DFT results

La2Ru3Si5 (P4/mnc, tetragonal)
functional: DFT-r2SCAN
ωp: 1.71 eV
r.m.s. Fermi speed: 2.28 ×10⁵ m/s
figure of merit ρ0λ: 42.5 ×10⁻¹⁶ Ω m²
ωp,min: 1.56 eV
maximum Drude plasma frequency: 1.99 eV
ρ × λ (best axis): 33.9 ×10⁻¹⁶ Ω m²

Ba8PtAu2Zn (P2/m, monoclinic)
functional: DFT-r2SCAN
ωp: 1.90 eV
r.m.s. Fermi speed: 2.87 ×10⁵ m/s
figure of merit ρ0λ: 42.1 ×10⁻¹⁶ Ω m²
ωp,min: 1.76 eV
maximum Drude plasma frequency: 2.03 eV
ρ × λ (best axis): 36.8 ×10⁻¹⁶ Ω m²

Sc8C2N3 (C2/m, monoclinic)
functional: DFT-r2SCAN
ωp: 2.20 eV
r.m.s. Fermi speed: 2.97 ×10⁵ m/s
figure of merit ρ0λ: 30.8 ×10⁻¹⁶ Ω m²
ωp,min: 1.56 eV
maximum Drude plasma frequency: 2.53 eV
ρ × λ (best axis): 23.7 ×10⁻¹⁶ Ω m²

BaMgAgBi2 (I-4m2, tetragonal)
functional: r²SCAN+rVV10
ωp: 3.34 eV
r.m.s. Fermi speed: 5.79 ×10⁵ m/s
figure of merit ρ0λ: 27.3 ×10⁻¹⁶ Ω m²
ωp,min: 2.83 eV
maximum Drude plasma frequency: 4.18 eV
ρ × λ (best axis): 19.6 ×10⁻¹⁶ Ω m²

Hf4SnTe5 (C2/m)
functional: r²SCAN+rVV10
ωp: 3.17 eV
r.m.s. Fermi speed: 5.27 ×10⁵ m/s
figure of merit ρ0λ: 27.4 ×10⁻¹⁶ Ω m²
ωp,min: 1.95 eV
maximum Drude plasma frequency: 3.84 eV
ρ × λ (best axis): 20.4 ×10⁻¹⁶ Ω m²

La3Ni6Zn5 (Immm)
functional: DFT-r2SCAN
ωp: 3.11 eV
r.m.s. Fermi speed: 3.24 ×10⁵ m/s
figure of merit ρ0λ: 17.6 ×10⁻¹⁶ Ω m²
ωp,min: 2.37 eV
maximum Drude plasma frequency: 4.00 eV
ρ × λ (best axis): 10.7 ×10⁻¹⁶ Ω m²

RhPt2Cu (I4/mmm)
functional: DFT-r2SCAN
ωp: 4.69 eV
r.m.s. Fermi speed: 3.31 ×10⁵ m/s
figure of merit ρ0λ: 9.71 ×10⁻¹⁶ Ω m²
ωp,min: 3.36 eV
maximum Drude plasma frequency: 5.23 eV
ρ × λ (best axis): 8.26 ×10⁻¹⁶ Ω m²

CaIr4Sn6 (I-42m, tetragonal)
functional: DFT-r2SCAN
ωp: 2.98 eV
r.m.s. Fermi speed: 6.20 ×10⁵ m/s
figure of merit ρ0λ: 36.1 ×10⁻¹⁶ Ω m²
ωp,min: 1.73 eV
maximum Drude plasma frequency: 3.44 eV
ρ × λ (best axis): 28.1 ×10⁻¹⁶ Ω m²